First-principles data

In experiments on unstrained AlN (P63mc), the electron mobility is 426 cm²/(V s). In experiments on unstrained AlN (wurtzite, P63mc), the hole mobility is 14 cm²/(V s) (highest value).
Task: estimate the PBEsol on HSE06 bands with spin–orbit coupling result for AlN [F-43m] (-1% uniaxial strain along [111]).
Answer: orientation-averaged electron mobility at 300 K 628.2 cm² V⁻¹ s⁻¹, electron mobility along the stress direction at 300 K 596.2 cm² V⁻¹ s⁻¹, average μ_e perpendicular to the stress direction at T = 300 K 644.2 cm² V⁻¹ s⁻¹, orientation-averaged mobility of holes at 300 K 40.12 cm² V⁻¹ s⁻¹, 300 K mobility of holes in the loading direction 90.25 cm² V⁻¹ s⁻¹ and mean hole mobility transverse to the applied stress at 300 K 15.06 cm² V⁻¹ s⁻¹